Simulation summary

When MoVO5 (P4/n) is calculated with optB88-vdW (remark: in its own antiferromagnetic order), the net spin moment is 0.00 Bohr magnetons per atom.

When CuAlO(AsO4) (P21/c) (at 300 K) is calculated with r2SCAN meta-GGA, the phonon thermal conductivity (κ_ph) is 7.1 W/mK, the isotopically pure κ_ph is 7.1 W/mK, the lattice thermal conductivity at a grain size of 100 nm is 4.2 W/mK, the lattice thermal diffusivity (D_lat) is 3.2 mm²/s, the C_V/V is 2.23 MJ/(m³ K) and the heat-capacity-weighted anharmonic phonon linewidth as a percentage of frequency is 1.4.

When the point defect Y_i in trigonal YOF (under the most favorable growth conditions for the defect) is calculated with r²SCAN with HSE06 band edges (remark: further charges may be stable), the E_f(q = +3, E_F = E_VBM) is -8.95 eV, the E_f(q = +2, E_F = E_VBM) is -4.75 eV, the E_f(q = +1, E_F = E_VBM) is 0.46 eV, the E_f(q = 0, E_F = E_VBM) is 5.54 eV and the E_f(q = -1, E_F = E_VBM) is 11.50 eV.

When Cd3BeS4 (I-42m) (+1% uniaxial strain parallel to [110]) is calculated with PBEsol0, the calculated band gap is 3.21 eV.

We ran r2SCAN meta-GGA on Ir-193 Mossbauer data on IrBa3O5 (Immm) and found that its Ir IS vs. Ir metal is -1.18 mm/s.

When interstitial H in BiPS4 (Ibca) is calculated with r²SCAN+rVV10 with HSE06 band edges, the (+1/−1) level relative to the valence band maximum is 2.05 eV and the (+1/−1) level's depth below the conduction band minimum is 0.23 eV.

We ran r²SCAN+rVV10 on Ga2TeSe2 (Cc) and found that its calculated smallest direct gap is 1.65 eV and its calculated E_g^SOC is 1.55 eV.

When BaNaCsBr4 (P2_1/m) is calculated with r²SCAN+rVV10, the energy above hull (E_hull) is 103 meV per atom, the cohesive energy (E_coh) is 3.54 eV atom⁻¹ and the D_calc is 3.83 g cm⁻³.

When CuMgCsSe2 (Cmme) is calculated with PET-OMat-S (machine-learned potential) (remark: without LO-TO splitting), the highest optical phonon frequency at Γ is 321 cm⁻¹.

We ran r2SCAN meta-GGA on Zn2LaGe2 (C2/m) and found that its D_calc is 6.938 g cm⁻³, its ⟨d_NN⟩ is 2.708 angstrom, its lattice parameter a is 5.941 angstrom, its b lattice parameter is 5.937 angstrom, its unit-cell edge length c is 6.355 angstrom and its conventional-cell β is 117.6 °.

When double perovskite Ca3TeO6 is calculated with r2SCAN meta-GGA, the bandgap pressure coefficient α_P is 62.1 meV/GPa, the calculated derivative of the band gap with respect to ln V is -7.80 eV, the calculated change in the smallest direct energy gap per unit volumetric strain is -8.38 eV and the bulk modulus of elasticity is 125 GPa.

We ran r2SCAN meta-GGA on CsYS2 (P63/mmc) and found that its formation energy per atom is -2.18 eV atom⁻¹.